Computed values

Task: estimate the PBEsol+DMFT result for Ti4Al3 (P6/mmm).
Answer: electronic heat capacity coefficient γ 10.920 mJ/(mol K²)

Q: What does PBEsol+DMFT give for RhNiCuGa (F-43m, #216)?
A: The electronic heat capacity coefficient γ is 2.528 mJ/(mol K²).

Task: estimate the PBEsol+DMFT result for Nb2CSe2 (P-3m1).
Answer: electronic heat capacity coefficient γ 2.665 mJ/(mol K²)

Q: What does PBEsol+DMFT give for WRu<sub>4</sub> (I4/m, #87)?
A: The electronic heat capacity coefficient γ is 14.605 mJ/(mol K²).

Task: estimate the PBEsol+DMFT result for Ta<sub>3</sub>Mn<sub>8</sub>Mg (P3m1, #156).
Answer: electronic heat capacity coefficient γ 47.28 mJ/(mol K²)

Q: What does PBEsol+DMFT give for the (1 0 0) facet of Co<sub>2</sub>Al (Cmmm, #65) (4.0 Å film)?
A: The electronic heat capacity coefficient γ is 54.00 mJ/(mol K²).

Task: estimate the PBEsol+DMFT result for Co<sub>2</sub>ZrSi<sub>2</sub> (I4/mmm, #139).
Answer: electronic heat capacity coefficient γ 7.905 mJ/(mol K²)

Q: What does PBEsol+DMFT give for LaRuGa<sub>5</sub> (P4/mmm, #123)?
A: The electronic heat capacity coefficient γ is 4.935 mJ/(mol K²).

Task: estimate the PBEsol+DMFT result for niobium (Nb) (Im-3m, #229) (-1% biaxial strain in the (001) plane).
Answer: electronic heat capacity coefficient γ 3.836 mJ/(mol K²)
When unstrained Nb (bcc, Im-3m) is measured, the Sommerfeld coefficient is 7.79 mJ/(mol K²).

Task: estimate the PBEsol+DMFT result for manganese aluminum boride MAB phase (Mn2AlB2) (-1% uniaxial strain along [100]).
Answer: electronic heat capacity coefficient γ 21.425 mJ/(mol K²)

Q: What does PBEsol+DMFT give for Rh<sub>6</sub>CrReAs<sub>8</sub> (Cm, #8)?
A: The electronic heat capacity coefficient γ is 41.47 mJ/(mol K²).

Q: What does PBEsol+DMFT give for HfTi<sub>2</sub>Si<sub>2</sub> (P4/mbm, #127)?
A: The electronic heat capacity coefficient γ is 10.125 mJ/(mol K²).